Computed values

Task: estimate the r²SCAN result for BaSi2O5 (Pnma).
Answer: mean α<sub>L</sub> (100 K) 8.3 ppm/°C, mean α<sub>L</sub> (200 K) 10.9 ppm/°C, mean α<sub>L</sub> (300 K) 12.0 ppm/°C, mean α<sub>L</sub> (400 K) 12.6 ppm/°C, mean α<sub>L</sub> (500 K) 13.0 ppm/°C and mean α<sub>L</sub> (700 K) 13.4 ppm/°C
As measured, it has a linear thermal expansion coefficient of 14.1 10⁻⁶/K.

Q: What does r²SCAN give for Zr<sub>5</sub>Sb<sub>4</sub> (P6<sub>3</sub>/mcm, hexagonal)?
A: The mean α<sub>L</sub> (1000 K) is 11.4 ppm/°C.

Q: What does r²SCAN give for beta-Ga2O3 (C2/m)?
A: The mean α<sub>L</sub> (100 K) is 1.5 ppm/°C, the mean α<sub>L</sub> (200 K) is 3.8 ppm/°C, the mean α<sub>L</sub> (300 K) is 5.3 ppm/°C, the mean α<sub>L</sub> (400 K) is 6.1 ppm/°C, the mean α<sub>L</sub> (500 K) is 6.6 ppm/°C and the mean α<sub>L</sub> (700 K) is 7.1 ppm/°C.
As measured, it has a linear thermal expansion coefficient of 7 10⁻⁶/K.

Q: What does r²SCAN give for cotunnite HfO<sub>2</sub> (Pnma, orthorhombic)?
A: The mean α<sub>L</sub> (100 K) is 4.1 ppm/°C, the mean α<sub>L</sub> (200 K) is 6.9 ppm/°C, the mean α<sub>L</sub> (300 K) is 8.4 ppm/°C, the mean α<sub>L</sub> (400 K) is 9.1 ppm/°C, the mean α<sub>L</sub> (500 K) is 9.5 ppm/°C and the mean α<sub>L</sub> (700 K) is 9.9 ppm/°C.
Experimentally, HfO2 (phase not stated) has a linear thermal expansion coefficient of 5.85 10⁻⁶/K.